With r²SCAN, we obtain for tetragonal Ga5Ge2 [P4/mmm] a ρ of 6.22 g/cm^3, a formation energy ΔEcp relative to the most competing phases of 196 meV per atom, a cohesive energy (E_coh) of 2.94 eV per atom and a density of states at the Fermi energy of 0.39 per eV per atom.